First-principles data

[r²SCAN+U] Fe6GeO8 [R-3]: unit-cell volume (hexagonal axes) = 483.8 Å³, number of atoms in the cell = 45
[PBEsol] Pt8Zn4SiGe3 [No. 8]: unit-cell volume = 510.6 Å³, number of atoms in the cell = 32, volume per atom = 15.96 Å³
[r2SCAN] PbSi6 [No. 11]: unit-cell volume = 1561 Å³, number of atoms in the cell = 70
[r²SCAN+U] Mn2MoO6 [No. 15]: unit-cell volume (36 atoms) = 441.0 Å³, volume per atom = 12.25 Å³
[r2SCAN] YRh3B2 [No. 191]: unit-cell volume (Z = 1) = 78.54 Å³
[LDA] In2Ga2P3As [No. 25]: unit-cell volume (8 atoms) = 183.9 Å³
[PET-MAD-S 1.6+D3(BJ) (machine-learned potential)] wurtzite zinc(II) selenide [No. 186]: unit-cell volume = 89.56 Å³, number of formula units Z = 2
[LDA] Cs2PbF6 [No. 164]: unit-cell volume = 160.8 Å³, number of formula units Z = 1